Computed values

KZn2GaTe4 (I-42m, tetragonal) by DFT-HSE06 → total magnetic moment per atom 0.00 μB/atom
Cd<sub>2</sub>I<sub>3</sub>Br (Pmm2) by r2SCAN+rVV10 shifted to the HSE06 gap → n<sub>a</sub>(589 nm) 2.09, refractive index at 589 nm for light polarized along b 2.14, RI at 589 nm (along c) 2.15
SmMgIn (P-62m) by DFT-r2SCAN → minimum magnesium–indium bond distance d<sub>min</sub> 2.95 Å, minimum samarium–indium bond distance d<sub>min</sub> 3.27 Å
R3m NiS(02-21) on Pn-3m SiC2N4(110) by r2SCAN+rVV10 with HSE06 band edges (remark: this method failed a lab check: a barrier's change between two metals on one substrate) → n-type barrier height 3.75 eV, p-type barrier height 1.81 eV